Computed values

* CaLaNi2Ga4 (space group Amm2): r²SCAN energy above the convex hull 34 meV atom⁻¹, cohesive energy (E_coh) 3.92 eV atom⁻¹, N(EF) 0.52 per eV per atom, γ_band 9.76 mJ/(mol K²), density ρ 6.37 g/cm3